Calculations on S_F in Ag2HfF6 [#189] (Wyckoff position 3g (0.66, 0, 0.5), chemical potential limit giving the lowest defect formation energy) with r2SCAN with HSE06 band edges yield a formation energy with Fermi level in mid gap of 3.27 eV.
Calculations on Al_Mg in MgHg2S3 [#36] (under the most favorable growth conditions for the defect) with r2SCAN+rVV10 with HSE06 band edges yield a formation energy with Fermi level in mid gap of -0.60 eV.
Calculations on F_S in Cu2MgTiS4 [#121] (under the most favorable growth conditions for the defect) with r2SCAN with HSE06 band edges (remark: further charges may be stable) yield a formation energy with Fermi level in mid gap of 1.52 eV.
Calculations on K_Ba in BaSi(PO4)2 [#12] (under the most favorable growth conditions for the defect) with r2SCAN with HSE06 band edges (remark: further charges may be stable) yield a formation energy with Fermi level in mid gap of -1.18 eV.
Calculations on Sn_W in 2H-WSe2 [#194] (under the most favorable growth conditions for the defect) with r2SCAN+rVV10 with HSE06 band edges yield a formation energy with Fermi level in mid gap of 3.46 eV.
With r2SCAN with HSE06 band edges, we obtain for Zr on Y's site in YSc3O6 [P21/m] (in the growth that favours it most) (remark: further charges may be stable) a formation energy with Fermi level in mid gap of -1.20 eV.
Calculations on V_Ti in baddeleyite-type TiO2 (under the most favorable growth conditions for the defect) with r2SCAN with HSE06 band edges (remark: further charges may be stable) yield a formation energy with Fermi level in mid gap of 4.25 eV.
With r2SCAN with HSE06 band edges, we obtain for Lu vacancy in LuY3O6 [C2] (site 2a at 0 0.5 0, in the growth that favours it most) a formation energy with Fermi level in mid gap of 2.66 eV.
Calculations on F_Te in α-GeTe (under the most favorable growth conditions for the defect) with r2SCAN+rVV10 with HSE06 band edges yield a formation energy with Fermi level in mid gap of 1.61 eV.
With r2SCAN with HSE06 band edges, we obtain for Cs vacancy in CsNa8B21O36 [I-4] (in the growth that favours it most) (remark: further charges may be stable) a formation energy with Fermi level in mid gap of 0.57 eV.
With r2SCAN+rVV10 with HSE06 band edges, we obtain for Se_i in MgCdSe2 [#160] (under the most favorable growth conditions for the defect) a formation energy with Fermi level in mid gap of 1.46 eV.
Calculations on F_Se in AgGa3As2Se2 [#115] (under the most favorable growth conditions for the defect) with r2SCAN with HSE06 band edges yield a formation energy with Fermi level in mid gap of 1.45 eV.